{"formula": "Mg3Ni2Ga3", "sg": "Cmcm", "xc": "r2SCAN", "states at the Fermi level [per eV per atom]": 0.38}
{"formula": "HfPt5", "sg": "No. 65", "xc": "r2SCAN", "states at the Fermi level [per eV per atom]": 0.64}
{"formula": "La2Ir3AuSb4", "sg": "No. 115", "xc": "r2SCAN", "states at the Fermi level [per eV per atom]": 0.42}
{"formula": "pyrite-type palladium pernitride", "sg": "No. 205", "xc": "r2SCAN", "states at the Fermi level [per eV per atom]": 0.038}
{"formula": "CaZrIr2Al", "sg": "No. 119", "xc": "r2SCAN", "states at the Fermi level [per eV per atom]": 0.49}
{"formula": "MnPd5Ag2", "sg": "I4/mmm", "xc": "r2SCAN", "states at the Fermi level [per eV per atom]": 0.71}
{"formula": "Ba2GaSn3", "sg": "No. 8", "xc": "r2SCAN", "states at the Fermi level [per eV per atom]": 0.43}
{"formula": "Rh2Ti4S9", "sg": "P-3c1", "xc": "r2SCAN", "states at the Fermi level [per eV per atom]": 0.45}
{"formula": "CaAu2", "sg": "No. 191", "xc": "r2SCAN", "states at the Fermi level [per eV per atom]": 0.31}
{"formula": "NiVTe2", "sg": "No. 53", "xc": "r²SCAN+rVV10", "states at the Fermi level [per eV per atom]": 0.20}
{"formula": "Ba5Ga2Sn", "sg": "No. 140", "xc": "r2SCAN", "states at the Fermi level [per eV per atom]": 0.48}
{"formula": "Ba2Mg4Zn3Al", "sg": "No. 115", "xc": "r2SCAN", "states at the Fermi level [per eV per atom]": 0.56}
{"formula": "Ti5Mn", "sg": "No. 123", "xc": "r2SCAN", "states at the Fermi level [per eV per atom]": 1.00}
{"formula": "Ba5GeSi2", "sg": "No. 140", "xc": "r2SCAN", "states at the Fermi level [per eV per atom]": 0.35}
{"formula": "WFeRu2", "sg": "No. 123", "xc": "r2SCAN", "states at the Fermi level [per eV per atom]": 0.68}
{"formula": "Rh5Ir6Zn", "sg": "No. 71", "xc": "r2SCAN", "states at the Fermi level [per eV per atom]": 1.06}